DFT results

[DFT-PBE] BiAl3O6 in No. 8: conventional cell volume (Z = 2) = 239.9 Å³
[DFT-PBEsol] InAlAsBi in Pmm2: unit cell volume (4 atoms) = 119.2 Å³